DFT results

At the PBEsol level, monoclinic Sc2Ge2Se7 in No. 12 shows a K0 of 42 GPa.
At the r²SCAN level, hexagonal Ti3FeAl3Si2 in No. 189 shows a n(Si 3p) per atom summed over filled states of 3.2 and a Si 3p-band center vs. EF (occupied states) of -3.85 eV.
At the r²SCAN level, Ca2LaY in P4mm shows an unscreened Drude ħω_p of 1.97 eV, a lowest principal unscreened plasma frequency of 1.43 eV, a lowest volume plasmon energy Ep of 9.66 eV, a plasmonic figure of merit −ε′/ε″ at 633 nm of 0.54, a percentage of solar radiation absorbed by an opaque slab of 37 % and a visible light transmission (VLT) through a 10 nm film of 34 %.
According to r2SCAN+rVV10, orthorhombic CsGd2CuSeS3 in No. 63 has an effective mass of electrons along the crystallographic a axis of 0.33 m₀, an electron effective mass along b of 0.99 m₀ and a me* along c of 2.0 m₀.
According to r2SCAN+rVV10, C4H12Cl4FeN in Pma2 has a n(C 2p) per atom summed over filled states of 3.1, an occupied C 2p band center relative to the valence band maximum of -4.58 eV, a n(Cl 3p) per atom summed over filled states of 5.5 and an occupied Cl 3p band center relative to the valence band maximum of -1.51 eV.
According to r2SCAN+U, orthorhombic CuPt2RhO6 in No. 65 has an intensity reflection coefficient at 450 nm of 37 %, an intensity reflection coefficient at 550 nm of 30 %, an intensity reflection coefficient at 633 nm of 31 % and an intensity reflection coefficient at 650 nm of 31 %.
According to r2SCAN+rVV10, triclinic C12H9AuCl3N3 in No. 2 has a distance to the convex hull of 302 meV atom⁻¹, an energy of cohesion of 4.90 eV/atom, a calculated density of 2.49 g/cc and a DFT+SOC formation energy of -0.060 eV/atom.
At the r2SCAN+rVV10 with HSE06 band edges level, vanadium incorporated on the Mg sublattice in tetragonal ordered Mg0.5Zn0.5Te in No. 122 (defect formation energy minimized over growth conditions) shows a defect formation energy ΔHD,q (q = +2, EF = EV) of 0.40 eV, a defect formation energy ΔHD,q (q = +1, EF = EV) of 0.06 eV, a defect formation energy ΔHD,q (q = 0, EF = EV) of 1.10 eV, a defect formation energy ΔHD,q (q = -1, EF = EV) of 3.58 eV and a defect formation energy ΔHD,q (q = -2, EF = EV) of 6.91 eV.
At the r2SCAN+rVV10 level, P4/mmm MnGa(001) on Pnma YScO3(100) shows a shortest nearest-neighbour distance across the interface of 2.03 angstrom.
According to Hartree-Fock, orthorhombic LaYIn2S6 in No. 31 (remark: doubtful: it includes the strain energy of another functional's geometry) has an E_mix (ref. YInS3 and LaInS3, both Pnma) of 4.164 meV atom⁻¹.
At the r²SCAN level, GaCrS3 in C2/c shows an average net Bader charge per Ga atom of 1.34 e, an average net Bader charge per Cr atom of 1.43 e and an average net Bader charge per S atom of -0.92 e.
At the r2SCAN+rVV10 level, orthorhombic TlEu2Se3 in No. 71 shows a Vzz(Tl) of -17.7 ×10²¹ V/m², a ηQ(Tl) of 0.20, a Vzz(Eu) of -1.61 ×10²¹ V/m², a ηQ(Eu) of 0.89, an absolute value of the nuclear quadrupole coupling constant of europium of 35.1 MHz and a highest-frequency Eu NQR line of 9.46 MHz.